Calculated properties

Formula & Symmetry & Case & Theory & Result \\
\hline
RaOsO$_{3}$ & No. 194 & - & DFT-r2SCAN & energy above the hull (EAH) 41 meV atom⁻¹; cohesive energy 5.50 eV atom⁻¹; density of states at the Fermi level 0.24 per eV per atom; unrenormalised electronic heat capacity coefficient 2.90 mJ/(mol K²); density 10.8 g/cm^3; E$_{form}$ (SOC) -1.880 eV atom⁻¹ \\
Nb3GeB & Cmcm & - & DFT-r2SCAN & energy above the hull (EAH) 77 meV atom⁻¹; cohesive energy 6.46 eV atom⁻¹; density of states at the Fermi level 0.31 per eV per atom; unrenormalised electronic heat capacity coefficient 3.70 mJ/(mol K²); density 7.88 g/cm^3 \\
ScGaAl$_{2}$S$_{6}$ & No. 15 & - & DFT-r2SCAN & constant-volume heat capacity at 50 K 48 J/(mol K); constant-volume heat capacity at 100 K 114 J/(mol K); constant-volume heat capacity at 200 K 189 J/(mol K); constant-volume heat capacity at 298 K 217 J/(mol K); constant-volume heat capacity at 600 K 241 J/(mol K); constant-volume heat capacity at 1000 K 246 J/(mol K) \\
Ac$_{2}$AuO$_{2}$ & No. 139 & - & DFT-r2SCAN & energy above the hull (EAH) 0.0 meV atom⁻¹; cohesive energy 5.94 eV atom⁻¹; density of states at the Fermi level 0.34 per eV per atom; unrenormalised electronic heat capacity coefficient 3.95 mJ/(mol K²); density 9.63 g/cm^3; E$_{form}$ (SOC) -2.701 eV atom⁻¹ \\
YbCdSn & P-62m & - & DFT-r2SCAN & vibrational contribution to the entropy at 50 K 28.2 J/(mol K); vibrational contribution to the entropy at 100 K 66.9 J/(mol K); vibrational contribution to the entropy at 200 K 114.3 J/(mol K); vibrational contribution to the entropy at 298 K 143.4 J/(mol K); vibrational contribution to the entropy at 600 K 195.3 J/(mol K); vibrational contribution to the entropy at 1000 K 233.4 J/(mol K) \\
Sc$_{3}$Fe$_{2}$Si$_{3}$ & No. 63 & - & PBEsol+DMFT at 600 K with a fixed double counting & minimum of the magnetic-ion character at the VBM and at the CBM (DMFT, 0 if gapless or if the gap is set by a wide band) 0.00 %; electronic heat capacity coefficient by DMFT 12.24 mJ/(mol K²) \\
La6In5Ge & Cmmm & - & DFT-r2SCAN & energy above the hull (EAH) 71 meV atom⁻¹; cohesive energy 3.94 eV atom⁻¹; density of states at the Fermi level 0.72 per eV per atom; unrenormalised electronic heat capacity coefficient 20.4 mJ/(mol K²); density 6.85 g/cm^3 \\
KSrRu$_{2}$O$_{8}$ & No. 12 & - & DFT-r2SCAN & energy above the hull (EAH) 68 meV atom⁻¹; cohesive energy 4.62 eV atom⁻¹; density of states at the Fermi level 0.37 per eV per atom; unrenormalised electronic heat capacity coefficient 10.6 mJ/(mol K²); density 3.73 g/cm^3 \\
CrFeSi & No. 65 & - & DFT-r2SCAN & energy above the hull (EAH) 106 meV atom⁻¹; cohesive energy 4.39 eV atom⁻¹; density of states at the Fermi level 0.48 per eV per atom; unrenormalised electronic heat capacity coefficient 3.42 mJ/(mol K²); density 6.83 g/cm^3 \\
Rh$_{2}$Ni & No. 164 & (10$\bar{1}$0) surface, 4.6 Å thick film & PBEsol+DMFT & Sommerfeld coefficient γ 23.811 mJ/(mol K²) \\
SrY$_{2}$NiO$_{5}$ & No. 127 & - & PET-MAD, harmonic, on a structure that the potential relaxed and DFT didn't & upper-to-lower edge frequency ratio of the lowest phonon band gap (machine-learning potential, 1 if no gap) 1.1; vibrational zero-point energy calculated with a machine learning force field 55.5 meV atom⁻¹; harmonic lattice entropy at 298 K from ML force field phonons 205.2 J/(mol K) \\
Hf$_{2}$Ir$_{2}$Co$_{2}$InSn & No. 115 & - & PBEsol+DMFT & Sommerfeld coefficient γ 73.272 mJ/(mol K²) \\